First-principles data

Sn3Y (Amm2) | DFT-r2SCAN | free-carrier plasma energy without interband screening 4.49 eV | lowest bare plasma energy over all polarisations 3.22 eV | energy of the lowest-lying plasmon 13.91 eV | −ε′/ε″ (633 nm) 0.45 | αs (opaque sample) 29 % | visible light transmittance of a 10 nm film 16 %
Ca2ZnSi3 (Imm2) | DFT-r2SCAN | free-carrier plasma energy without interband screening 4.33 eV | lowest bare plasma energy over all polarisations 3.65 eV | energy of the lowest-lying plasmon 14.23 eV | αs (opaque sample) 52 % | visible light transmittance of a 10 nm film 38 % | width of the hyperbolic frequency range 0.00 eV
NiAuZn2 (P4/mmm) | DFT-r2SCAN | free-carrier plasma energy without interband screening 7.41 eV | lowest bare plasma energy over all polarisations 7.35 eV | energy of the lowest-lying plasmon 12.64 eV | −ε′/ε″ (633 nm) 0.98 | αs (opaque sample) 29 % | visible light transmittance of a 10 nm film 45 %
Al3Zn2Ca (P6/mmm) | DFT-r2SCAN | free-carrier plasma energy without interband screening 6.58 eV | energy of the lowest-lying plasmon 13.27 eV | −ε′/ε″ (633 nm) 0.35 | αs (opaque sample) 28 % | visible light transmittance of a 10 nm film 16 % | width of the hyperbolic frequency range 0.00 eV
AgRuY3 (C2/m) | DFT-r2SCAN | free-carrier plasma energy without interband screening 2.46 eV | lowest bare plasma energy over all polarisations 2.29 eV | energy of the lowest-lying plasmon 11.54 eV | αs (opaque sample) 44 % | visible light transmittance of a 10 nm film 27 % | width of the hyperbolic frequency range 0.00 eV
Ru5Sc2GeB2 (P4/mbm) | DFT-r2SCAN | free-carrier plasma energy without interband screening 3.82 eV | lowest bare plasma energy over all polarisations 2.59 eV | energy of the lowest-lying plasmon 21.90 eV | αs (opaque sample) 47 % | visible light transmittance of a 10 nm film 35 % | width of the hyperbolic frequency range 0.00 eV
RuNiCaB2 (I-4m2) | DFT-r2SCAN | free-carrier plasma energy without interband screening 2.03 eV | lowest bare plasma energy over all polarisations 0.71 eV | energy of the lowest-lying plasmon 7.02 eV | αs (opaque sample) 50 % | visible light transmittance of a 10 nm film 34 % | width of the hyperbolic frequency range 0.00 eV
RuPdIn2 (P4/mmm) | DFT-r2SCAN | free-carrier plasma energy without interband screening 4.97 eV | lowest bare plasma energy over all polarisations 4.16 eV | energy of the lowest-lying plasmon 13.61 eV | αs (opaque sample) 47 % | visible light transmittance of a 10 nm film 35 % | width of the hyperbolic frequency range 0.00 eV